First-principles data

Compound  Symmetry  Case  Method  Remark  Result
C3 N6 Y2  C2/m  [010] axis strained uniaxially by +1%  GGA-PBEsol  -  electron band mass 0.78 m_0
amorphous silicon aluminum yttrium oxynitride (Si0.47Al0.3Y0.23O1.417N0.212)  -  -  HSE  a learned potential made the glass  calculated band gap (tail states included) 4.843 eV
Ba2 Pu1 S6 Sc1  P21/c  -  r2SCAN+rVV10  -  m_e* along b 4.1 m_0; electron effective mass at 20° from the normal to the bc plane 12 m_0
Cr8 Ta3 V1  P3m1  -  r²SCAN  -  formation enthalpy 0.12 eV atom⁻¹
Ir2 Zn3 Zr3  P-62m  -  r²SCAN  -  unscreened Drude plasma energy 3.97 eV; lowest of the three principal unscreened plasma energies 3.06 eV; energy of the lowest plasmon mode 14.76 eV; −Re(ε)/Im(ε) at a wavelength of 633 nm 0.15; absorptance averaged over the solar spectrum in the opaque limit 37 %; luminous transmittance of a 10 nm thick film 23 %
F6 In1 Sb1  R-3  -  LDA  doubtful: it relaxed to a cell whose proportions differ from the given one's by over 8%; without LO-TO splitting  highest Γ-point phonon frequency 527 cm⁻¹
Zr3GeO8  I-42m  Re substituting for Zr (4-fold site), 1 in 12  HLE17  -  total spin magnetic moment of the cell 1 μB; maximum site-projected spin moment 0.776 μB
Cl6 Cr1 H2  C2/c  -  r2SCAN+U+rVV10  -  ⟨q_Bader⟩(Cr) 1.73 e; ⟨q_Bader⟩(H) 0.36 e; ⟨q_Bader⟩(Cl) -0.41 e
Rb2NaMoF6  Fm-3m  (111) surface, ending in half a plane of Na over RbF3, from the bulk band edges  HSE  -  VBM depth below vacuum 3.60 eV
Ni1 Pd1 W1  Cmcm  -  GGA-PBEsol  -  compression modulus 273 GPa
zircon-type PaSiO4  -  -  r²SCAN  -  Pa 6d PDOS per atom integrated over occupied states 1.4; mean energy of the filled protactinium 6d states measured from the valence band edge -7.01 eV; Pa 5f PDOS per atom integrated over occupied states 1.7; mean energy of the filled protactinium 5f states measured from the valence band edge -2.32 eV; Si 3p PDOS per atom integrated over occupied states 0.8; mean energy of the filled silicon 3p states measured from the valence band edge -7.77 eV
chromium(III) fluoride (CrF3)  R-3c  for T = 300 K  r2SCAN+U  -  phonon frequency at which cumulative κ_lat reaches 50% of the total 94 cm⁻¹; phonon frequency at which cumulative κ_lat reaches 90% of the total 309 cm⁻¹